| Compound | Symmetry | Case | Functional | Result | experiment |
|---|---|---|---|---|---|
| La8CoRuPt2 intermetallic | P2/m, monoclinic | - | r2SCAN meta-GGA | B0 23 GPa | - |
| ordered Ba0.5Ca0.5F2 | I41/amd, tetragonal | - | r2SCAN meta-GGA | single-crystal elastic constant C11 124 GPa; single-crystal elastic constant C12 55.4 GPa; single-crystal elastic constant C13 45.4 GPa; single-crystal elastic constant C33 111 GPa; single-crystal elastic constant C44 26.6 GPa; single-crystal elastic constant C66 21.3 GPa | - |
| Cs2PdBr2F4 | I4/mmm | - | r2SCAN+rVV10 | E_f -1.96 eV/atom | - |
| indium tin oxide In4Sn3O12 | P1, triclinic | - | r2SCAN meta-GGA | single-crystal elastic constant C24 8.0 GPa; single-crystal elastic constant C25 -15.1 GPa; single-crystal elastic constant C26 4.4 GPa; single-crystal elastic constant C34 2.6 GPa; single-crystal elastic constant C35 19.5 GPa; single-crystal elastic constant C36 -19.3 GPa | - |
| BaTaP | P4/nmm | - | r2SCAN+rVV10 | DOS at EF 0.31 per eV per atom | - |
| SrCa(SO4)2 | Amm2, orthorhombic | - | HSE06 hybrid DFT | theoretical direct gap Eg^dir 8.30 eV | - |
| La3NSe3 | Pnma, orthorhombic | - | r2SCAN+rVV10 | single-crystal elastic constant C11 56.2 GPa; single-crystal elastic constant C12 49.7 GPa; single-crystal elastic constant C13 25.4 GPa; single-crystal elastic constant C22 117 GPa; single-crystal elastic constant C23 41.3 GPa; single-crystal elastic constant C33 93.8 GPa | - |
| hafnium tin sulfide HfSnS3 | R-3, rhombohedral | - | r2SCAN meta-GGA | total magnetic moment per atom 0.00 μ_B/atom | - |
| interface of InAlSb (In content 6.25%) with InAs on InAs(110) | - | - | HSE06 + SOC | band offset CBM(second layer) − CBM(first layer) -1.29 eV; band offset VBM(first layer) − VBM(second layer) 0.329 eV; theoretical band gap of the first layer 1.26 eV; theoretical band gap of the second layer 0.300 eV | - |
| hafnium platinum silicide Hf4PtSi5 | P21/m, monoclinic | - | r2SCAN meta-GGA | E_f -0.80 eV/atom | - |
| indium aluminum phosphide InAl2P3 | Cc, monoclinic | - | ensemble Monte Carlo (on r2SCAN's valleys corrected by HSE06) | 600 K electron velocity roll-off from the peak field Ep to 2E_p 12 %; electron vd,max (600 K) 0.842 10⁷ cm/s; applied field at 600 K needed to bring electrons to 90% of their highest drift velocity 92 kV/cm; MC-simulated electron mobility μn along the applied field at T = 600 K 140 cm² V⁻¹ s⁻¹; average electron energy at 100 kV/cm and 600 K 0.187 eV; average electron velocity over the first 50 nm at 100 kV/cm and 600 K 0.80 10⁷ cm/s | - |
| Hf2Zr intermetallic | I4/mmm, tetragonal | - | r2SCAN meta-GGA | DOS at EF 1.37 per eV per atom | - |
| CaZrO3 | R3c | - | r2SCAN meta-GGA | nearest-neighbour Zr–O distance 2.05 Å; nearest-neighbour Ca–O distance 2.34 Å | - |
| YGa intermetallic | Cmcm, orthorhombic | - | r2SCAN meta-GGA | maximum local magnetic moment 0.10 Bohr magnetons; saturation magnetization 0.06 T; absolute value of the spin polarization at EF 42 % | - |
| ytterbium silver germanide YbAgGe | P-62m, hexagonal | - | rVV10 | elastic constant C33 89.2 GPa; elastic constant C44 44.7 GPa; elastic constant C66 26.5 GPa | C33 = 39.7 GPa (ZrNiAl type, single crystal, 4.2 K, ultrasonic phase comparison), C44 = 34.4 GPa (single crystal, 4.2 K, zero magnetic field, ultrasonic phase comparison), C66 = 25 GPa (single crystal, 4.2 K, zero magnetic field, ultrasonic phase comparison) |
| IrSbP | P21/c, monoclinic | evaluated at temperature T = 600 K | r2SCAN meta-GGA | phonon frequency at 50% of cumulative κ_lat (grain size 100 nm) 87 1/cm; phonon frequency at 90% of cumulative κ_lat (grain size 100 nm) 141 1/cm | - |